{"compound": "MnFeGe", "space_group": "Pmmn", "method": "r²SCAN", "energy above hull [meV/atom]": 0.0, "cohesive energy [eV/atom]": 4.09, "states at Fermi level [per eV per atom]": 0.31, "unenhanced Sommerfeld coefficient [mJ/(mol K²)]": 2.19, "density [g/cm³]": 7.37}
{"compound": "Pt8ZnB2", "space_group": "C2/m", "method": "r²SCAN", "energy above hull [meV/atom]": 97, "cohesive energy [eV/atom]": 5.60, "states at Fermi level [per eV per atom]": 0.42, "unenhanced Sommerfeld coefficient [mJ/(mol K²)]": 11.0, "density [g/cm³]": 17.9, "formation energy with spin-orbit coupling [eV/atom]": -0.171}
{"compound": "MgNb2Si2", "space_group": "P4/mbm", "method": "PBEsol+DMFT", "electronic heat capacity coefficient γ [mJ/(mol K²)]": 8.665}
{"compound": "Ga3BN4", "space_group": "P-43m", "method": "PBEsol", "mean linear thermal expansion coefficient at 300 K [10⁻⁶/K]": 3.880, "mean Grüneisen parameter at 300 K": 0.953, "heat capacity at constant pressure at 300 K [J/(mol K)]": 128.64, "entropy at 298.15 K [J/(mol K)]": 105.28}
{"compound": "Ca2MnZn3Ge4", "space_group": "P-4m2", "method": "r²SCAN", "energy above hull [meV/atom]": 19, "cohesive energy [eV/atom]": 3.14, "states at Fermi level [per eV per atom]": 0.14, "unenhanced Sommerfeld coefficient [mJ/(mol K²)]": 3.3, "density [g/cm³]": 5.39}
{"compound": "tetragonal In2S3", "lab value": "heat capacity = 118 J/(mol K) (298.15 K)", "method": "r²SCAN", "isochoric heat capacity (50 K) [J/(mol K)]": 33.5, "isochoric heat capacity (100 K) [J/(mol K)]": 70.5, "isochoric heat capacity (200 K) [J/(mol K)]": 104.5, "isochoric heat capacity (298 K) [J/(mol K)]": 114.5, "isochoric heat capacity (600 K) [J/(mol K)]": 122.0, "isochoric heat capacity (1000 K) [J/(mol K)]": 124.0}
{"compound": "NiPt2Ge3", "space_group": "C2/m", "method": "r²SCAN", "energy above hull [meV/atom]": 29, "cohesive energy [eV/atom]": 4.99, "states at Fermi level [per eV per atom]": 0.38, "unenhanced Sommerfeld coefficient [mJ/(mol K²)]": 5.40, "density [g/cm³]": 11.52, "formation energy with spin-orbit coupling [eV/atom]": -0.363}
{"compound": "Ti3ON3", "space_group": "I-43m", "method": "r2SCAN, harmonic, at constant volume", "harmonic heat capacity at 298 K by r2SCAN [J/(mol K)]": 126.7}
{"compound": "a-Te62As38", "method": "r2SCAN+rVV10", "remark": "a learned potential made the glass", "vibrational entropy at 300 K [k_B per atom]": 5.71, "zero-point energy [meV/atom]": 20.2}
{"compound": "ordered Ba0.5Ca0.5Ni2Ge", "space_group": "P-6m2", "method": "r²SCAN", "energy above hull [meV/atom]": 28, "cohesive energy [eV/atom]": 4.22, "states at Fermi level [per eV per atom]": 0.60, "unenhanced Sommerfeld coefficient [mJ/(mol K²)]": 5.68, "density [g/cm³]": 6.10}
{"compound": "Ca3Ag2", "space_group": "P4/mbm", "method": "r²SCAN", "energy above hull [meV/atom]": 2, "cohesive energy [eV/atom]": 2.66, "states at Fermi level [per eV per atom]": 0.78, "unenhanced Sommerfeld coefficient [mJ/(mol K²)]": 9.15, "density [g/cm³]": 3.87}
{"compound": "Ba2Zn3", "space_group": "Cmce", "method": "r²SCAN", "energy above hull [meV/atom]": 62, "cohesive energy [eV/atom]": 1.85, "states at Fermi level [per eV per atom]": 0.75, "unenhanced Sommerfeld coefficient [mJ/(mol K²)]": 8.85, "density [g/cm³]": 5.55}
{"compound": "FePt2Zn", "space_group": "P4/mmm", "method": "r²SCAN", "energy above hull [meV/atom]": 2, "cohesive energy [eV/atom]": 4.86, "states at Fermi level [per eV per atom]": 0.39, "unenhanced Sommerfeld coefficient [mJ/(mol K²)]": 3.72, "density [g/cm³]": 15.12, "formation energy with spin-orbit coupling [eV/atom]": -0.460}
{"compound": "Ba2Pt3CuSn4", "space_group": "P-4m2", "method": "r²SCAN", "energy above hull [meV/atom]": 19, "cohesive energy [eV/atom]": 4.55, "states at Fermi level [per eV per atom]": 0.47, "unenhanced Sommerfeld coefficient [mJ/(mol K²)]": 11.1, "density [g/cm³]": 9.63, "formation energy with spin-orbit coupling [eV/atom]": -0.723}
{"compound": "NaNbSe2", "space_group": "P6_3/mmc", "method": "PET-OMAD-S (machine-learned potential)", "lowest optical phonon at the zone centre (negative if imaginary) [cm⁻¹]": 39.18, "mean linear thermal expansion coefficient at 300 K [10⁻⁶/K]": 13.09, "thermal expansion coefficient across the c axis at 300 K [10⁻⁶/K]": 7.348, "thermal expansion coefficient along the c axis at 300 K [10⁻⁶/K]": 24.57, "mean Grüneisen parameter at 300 K": 1.293, "heat capacity at constant pressure at 300 K [J/(mol K)]": 94.88}
{"compound": "Sc3NiRu2In3", "space_group": "P-62m", "method": "r²SCAN", "energy above hull [meV/atom]": 62, "cohesive energy [eV/atom]": 4.52, "states at Fermi level [per eV per atom]": 0.83, "unenhanced Sommerfeld coefficient [mJ/(mol K²)]": 17.64, "density [g/cm³]": 7.49}